Calculated properties

Q: What does DFT-r2SCAN give for tetragonal YRuPtSi2 [I-4m2]?
A: The ⟨q_Bader⟩(Y) is 1.77 e, the ⟨q_Bader⟩(Ru) is -0.87 e, the ⟨q_Bader⟩(Pt) is -1.67 e and the ⟨q_Bader⟩(Si) is 0.38 e.

Task: estimate the DFT-r2SCAN result for orthorhombic InB4O7 [Pmn2_1] (temp. 600 K).
Answer: lattice thermal conductivity κL of an individual 100 nm crystallite along the a axis 2.6 W m⁻¹ K⁻¹, κL ∥ b (within one 100 nm grain) 4.3 W m⁻¹ K⁻¹ and lattice thermal conductivity κL of an individual 100 nm crystallite along the c axis 4.2 W m⁻¹ K⁻¹

Task: estimate the r2SCAN+rVV10 result for Sc5MgSb6 [C2/m].
Answer: average Bader volume per Sc atom 12.2 Å³, average Bader volume per Mg atom 6.8 Å³ and average Bader volume per Sb atom 39.4 Å³

Q: What does r2SCAN+U give for CsCuAlF6 [Pnma]?
A: The convex hull distance ΔE_hull is 0.0 meV atom⁻¹ and the crystal density is 4.41 g/cm³.